Calculated properties

When Nb5Pd2 (#139) is calculated with rMS-RPBEl, the cell volume is 238.3 Å³ and the number of atoms in the cell is 14.

We ran DFT-PBEsol on PrH3 (C2/m) and found that its cell volume (56 atoms) is 565.0 Å³ and its volume per atom is 10.09 Å³.

When Ca2PdNiZn (Imm2) is calculated with HSE12, the cell volume (10 atoms) is 206.3 Å³.

When Al2Cu2SSe3 (#6) is calculated with DFT-r2SCAN, the cell volume (8 atoms) is 205.6 Å³.

When Zr2MnPt9 (P4/mmm) is calculated with DFT-PBEsol, the cell volume is 186.1 Å³ and the number of formula units Z is 1.

We ran DFT-r2SCAN on MoRh3 (Pm-3m) and found that its cell volume is 56.17 Å³ and its number of atoms in the cell is 4.

We ran PET-OMAD-S (machine-learned potential) on AuNb7 (#229) and found that its cell volume is 277.7 Å³, its number of atoms in the cell is 16 and its volume per atom is 17.35 Å³.

We ran DFT-r2SCAN on BaLu2PdO5 (P4/mbm) and found that its cell volume is 239.9 Å³ and its number of atoms in the cell is 18.

We ran DFT-r2SCAN on Na2Se3Si (#14) and found that its cell volume (24 atoms) is 627.7 Å³ and its volume per atom is 26.15 Å³.

We ran MACE-MPA-0 (machine-learned potential) on AlN2Sc (#156) and found that its cell volume (8 atoms) is 100.0 Å³ and its volume per atom is 12.50 Å³.

We ran PET-OMat-S (machine-learned potential) on Ag3Fe (#25) and found that its cell volume (4 atoms) is 66.16 Å³.

When Cd12GeSe16Zn3 (#217) is calculated with r2SCAN+rVV10, the cell volume (Z = 2) is 1748 Å³.

We ran DFT-PBEsol on KAuTe (F-43m) and found that its cell volume is 339.6 Å³ and its number of formula units Z is 4.

When B4Cr3MnSi2 (#25) is calculated with DFT-PBE, the cell volume (Z = 1) is 88.70 Å³ and the volume per atom is 8.870 Å³.

We ran DFT-PBEsol on BaMoO6P (#149) and found that its cell volume is 121.6 Å³ and its number of formula units Z is 1.

When Cu3RuS8 (#148) is calculated with optB86b-vdW, the cell volume (hexagonal axes, 36 atoms) is 567.4 Å³ and the volume per atom is 15.76 Å³.